DFT results

formula, symmetry, functional, result
CsCl-type InRh, Pm-3m, vdW-DF-C09, cell volume 33.15 Å³; number of formula units Z 1
CoRuGeSi, P4mm, LAK, cell volume (4 atoms) 52.54 Å³; volume per atom 13.13 Å³
In₂GaAlS₆, C2/c, HSE06, cell volume 937.7 Å³; number of formula units Z 4
Heusler ZrRh2Sn, Fm-3m, PET-OMat-S (machine-learned potential), cell volume (16 atoms) 277.8 Å³
HfCoGe₂Si₂, R3m, PET-MAD-S 1.6 (machine-learned potential), "cell volume (hexagonal axes, Z = 3) 290.1 Å³; volume per atom 16.12 Å³"
NbMo₆S₈, P-1, r²SCAN, cell volume 561.0 Å³; number of formula units Z 2
Pt₃GaSi₅, Imm2, r²SCAN, cell volume 290.0 Å³; number of atoms in the cell 18
Ba2La2FeCrTi2O12, Pm, r²SCAN, cell volume 246.8 Å³; number of atoms in the cell 20; volume per atom 12.34 Å³
Sc2Y, I4/mmm, optB88-vdW, cell volume 158.3 Å³; number of atoms in the cell 6
Zr3In, P63/mmc, WC, cell volume (8 atoms) 173.5 Å³
Ta2Nb3P5, R-3m, PET-OMAD-S (machine-learned potential), "cell volume (hexagonal axes, 30 atoms) 479.6 Å³"
Na₄InI₅, Immm, vdW-DF3-opt1, cell volume 687.1 Å³; number of formula units Z 2
CoNiO3, R3c, PBE, cell volume (hexagonal axes) 267.6 Å³; number of atoms in the cell 30
Th₂ZnSi₃, P-6m2, r²SCAN, cell volume (Z = 1) 124.7 Å³
TiMo2, P21/m, EAM (force field), cell volume (Z = 2) 97.54 Å³
Co₂Ru₂NiAg, Amm2, SevenNet-0 (machine-learned potential), cell volume 161.4 Å³; number of formula units Z 2
L21 Fe2CoGa, Fm-3m, PBE, cell volume (16 atoms) 192.0 Å³
SbInNi2O6, R3, SevenNet-l3i5 (machine-learned potential), cell volume (hexagonal axes) 344.6 Å³; number of atoms in the cell 30
Zr₃GeS₂Se₆, P1, rev-vdW-DF2, cell volume 295.8 Å³; number of atoms in the cell 12
PrNi2As2, P4/nmm, PBE, cell volume 169.6 Å³; number of formula units Z 2
CrWCN, P3m1, MACE-MPA-0 (machine-learned potential), cell volume (4 atoms) 37.00 Å³
mercury(I) fluoride, I4/mmm, LAK, cell volume (8 atoms) 154.2 Å³; volume per atom 19.28 Å³
Mg₂Hg₄SeS₅, P1, r2SCAN+rVV10+SOC, cell volume 298.4 Å³; number of formula units Z 1
Mn₂CO, P-6m2, PBE, cell volume 37.82 Å³; number of atoms in the cell 4; volume per atom 9.456 Å³